Calculated properties

1. Mg2Hg3ZnS6 (P3m1): HSE06 computed electronic band gap 1.48 eV
2. BaZnAg2Ga (I4mm): AM05 formation enthalpy -0.22 eV atom⁻¹
3. GdFeO3-type barium zirconium trisulfide, antisite Zr on the Ba sublattice ($\mathrm{Zr_{Ba}}$): HSE06 (remark: further charges may be stable) (2+/1+) charge transition level above the VBM 1.81 eV, (2+/1+) charge transition level below the CBM 0.00 eV, (1+/0) charge transition level above the VBM 1.81 eV, (1+/0) charge transition level below the CBM 0.00 eV
4. intermetallic Ti$_{2}$MoPb (P4/mmm): the bands' velocities (r²SCAN, with PBEsol's spin-orbit correction) plasma frequency (r2SCAN, with any SOC correction) 3.10 eV
5. intermetallic MnPd$_{2}$Pt$_{8}$ (C2/m): r2SCAN computed E$_{g}$^SOC 0.00 eV
6. Al6 As1 P3 Sb2 (Pm), neutral antisite As on the Sb sublattice ($\mathrm{As_{Sb}}$) (site 1 of 2), relative to the pure elements, supercell of 24 atoms: LDA (remark: doubtful: it includes the strain energy of another functional's geometry) formation energy -0.54 eV
7. rubidium iron oxide (Rb$_{13}$Fe$_{17}$O$_{32}$) (I$\bar{4}$): HSE06 (remark: the magnetic order is undecided) maximum local magnetic moment 3.90 μ_B, magnetic polarization J 0.06 T, energy advantage of parallel spin alignment over the best alternative arrangement -351 meV per magnetic atom
8. intermetallic CaAuSn (Imm2): r2SCAN incompressibility 63 GPa
9. B1 Ga1 Mg2 O5 (Pbam), temp. 300 K: r2SCAN lattice contribution to the thermal conductivity 12 W/(m·K), monoisotopic lattice thermal conductivity 12 W/(m·K), lattice thermal conductivity at a crystallite size of 100 nm 8.2 W/(m·K), phononic thermal diffusivity 4.0 mm²/s, volumetric heat capacity at constant volume 2.95 MJ/(m³ K), mode-heat-capacity-weighted average anharmonic linewidth as a percentage of frequency 1.4
10. I4/mcm CoSn2(110) on Pmc21 AlGaN2(010) [wurtzite (10-10)]: r²SCAN+rVV10 minimum interfacial distance 2.21 Å, dipole potential step across the interface 0.00 eV
11. Cr2 F1 O3 (Pmn2$_{1}$): HSE06 computed direct band gap 0.81 eV
12. C$_{7}$H$_{9}$LiO$_{9}$S (P$\bar{1}$): r²SCAN+rVV10 C11 34.8 GPa, C12 12.9 GPa, C13 15.4 GPa, C22 59.3 GPa, C23 17.0 GPa, C33 79.9 GPa
13. intermetallic Nb$_{2}$WMo (P4/mmm): r2SCAN modulus of rigidity (G) 79.7 GPa, Young's modulus of elasticity 215 GPa, Poisson's ratio 0.35, crystallographic density D$_{x}$ 11.5 g/cm3, bulk modulus (K) 236 GPa, universal anisotropy 0.59
14. MnP-type iron monoarsenide: r2SCAN closest Fe–As contact distance 2.36 Å
15. strontium thioaluminate (I422), -0.8% (110) biaxial strain: PET-OMat-S (machine-learned potential) lowest zone-centre optic mode frequency (negative when imaginary) 54.00 1/cm
16. cubic ZrO$_{2}$(111) with a rhombohedral Y$_{2}$C(0001) overlayer: r²SCAN+rVV10 with HSE06 band edges (remark: this method failed a lab check: a barrier's change between two metals on one substrate) Schottky barrier height for electrons 0.36 eV, Schottky barrier height for holes 4.63 eV
17. titanium tin oxide (Ti$_{3}$Sn$_{7}$O$_{20}$) (Cmmm), vacancy on the Ti sublattice ($\mathrm{V_{Ti}}$), Wyckoff site 2a, (x, y, z) = (0, 0, 0), atomic chemical potentials minimizing the defect formation energy: r²SCAN with HSE06 band edges formation energy with the Fermi level at midgap 7.91 eV
18. Al2 As1 Sb1 (I$\bar{4}$2d), antisite As on the Sb sublattice ($\mathrm{As_{Sb}}$), Δμ at the growth limit of lowest defect ΔH$_{f}$: r²SCAN+rVV10 with HSE06 band edges formation energy with the Fermi level at midgap 0.02 eV
19. sodium calcium cerium selenide (Na$_{2}$CaCeSe$_{4}$) (P2/m): r²SCAN+rVV10 energy separation between the two highest valence bands 0.00 eV
20. monocalcium gallate (Pna2$_{1}$), Li atom occupying a Ca lattice site ($\mathrm{Li_{Ca}}$), Wyckoff position 4a (0.18, 0.49, 0.05): r²SCAN with HSE06 band edges zero-phonon transition energy for electron capture by the q = 0 defect 3.16 eV, structural relaxation energy after a defect of charge 0 captures an electron 1.51 eV, ⟨ħω⟩ (e⁻ capture, initial q = 0) 51 meV, lower bound on the HR factor for electron capture at charge 0 29.5, classical barrier for nonradiative electron capture in the 0 charge state 0.45 eV, free-to-bound emission peak (radiative electron capture, initial q = 0) 1.65 eV
21. As1 Sb1 Sr4 (P4/mmm): r²SCAN+rVV10 reflectance at a wavelength of 450 nm 26 %, reflectance at a wavelength of 550 nm 19 %, reflectance at a wavelength of 633 nm 19 %, reflectance at a wavelength of 650 nm 19 %
22. Be2 S1 Se4 Zn3 (I$\bar{4}$m2): HSE06 V/N 20.0 Å^3/atom
23. iridium tin germanide (Ir$_{6}$SnGe) (P4/nbm): SevenNet-l3i5 (machine-learned potential) transverse acoustic velocity v$_{T}$ in polycrystalline form 1.560 km s⁻¹, Θ$_{D}$ (elastic) 212.8 K
24. nickel selenide (Ni$_{2}$Se$_{3}$) (R$\bar{3}$c), (0001) slab, slab thickness = 7.8 Å: HSE06 vacuum work function 5.23 eV